Simulation summary

[PBEsol+SOC] GdNbO4 (C2/c) (remark: other calculations of this phase find no net moment): magnetic moment = 6.95 μB/formula unit
[r2SCAN] Ti2Ge (P-62m): total magnetic moment per formula unit = 0.00 μB
[PBEsol] Sn2CoCu4S7 (C2) (remark: not the ground state): total spin moment = 2.95 μB per formula unit
[PBEsol] AgCo6 (P-3m1) (remark: another spin order may be lower): magnetic moment = 9.54 μB per formula unit
[r2SCAN+rVV10] Al3AsS3 (Cmc21): total spin moment = 0.00 μB/formula unit
[r2SCAN] FePtNi6 (P4/mmm): total magnetic moment = 7.59 μB/formula unit
[r2SCAN] Ru2TiHf (Fm-3m): magnetic moment per formula unit = 0.00 μB
[PBEsol+SOC] Mn2FeIr2CoGa2 (P-4m2) (remark: another spin order may be lower): magnetic moment per formula unit = 7.10 μB
[r2SCAN] CdHg4Mg4Na2 (Ibam): net magnetic moment = 0.00 μB/formula unit
[r2SCAN] Ho2InSe (P4/nmm) (remark: 4f moments left out): total magnetic moment per formula unit = 0.00 μB
[r2SCAN+U] Ag2GaCrO4 (P-3m1): net magnetic moment = 0.00 μB per formula unit
[HSE06] Hg2MnZnS2Se2 (Cm) (remark: not the ground state): magnetic moment = 5.00 μB/formula unit
[r2SCANh] Bi6O8S (R-3): total magnetic moment per formula unit = 0.00 μB
[r2SCAN+rVV10] YPt4Ag (F-43m): total spin moment per formula unit = 0.00 μB
[r2SCAN+U] FeCaF4 (I4/mcm): total magnetic moment per formula unit = 0.00 μB
[r2SCAN] cubic Laves phase Mn2U: magnetic moment per formula unit = 2.90 μB
[r2SCAN+rVV10] LaBN2 (R-3c): total spin moment = 0.00 μB per formula unit
[PBEsol] ScMnSb2 (P-3m1): total magnetic moment per formula unit = 2.77 μB
[PBEsol+SOC] TlSmTe2 (R-3m) (remark: other calculations of this phase find no net moment): magnetic moment = 5.21 μB/formula unit
[r2SCAN+U] CuSr2O3 (Immm): magnetic moment = 0.00 μB/formula unit
[r2SCAN+U] WVO5 (P212121) (remark: the magnetic order is undecided): total magnetic moment = 1.00 μB per formula unit
[r2SCAN] Ir13Fe3 (Im-3m) (remark: the magnetic order is undecided): total magnetic moment = 3.31 μB per formula unit
[r2SCAN] PtCo2Fe (I4/mmm): net magnetic moment = 7.25 μB/formula unit
[PBE] FeBiO3 (Pm-3m) (remark: another spin order may be lower): total magnetic moment = 2.91 μB/formula unit